Computed values

hexagonal CuZr$_3$Sc$_3$Te$_2$ (P-62m, No. 189) by r²SCAN => bulk modulus 101 GPa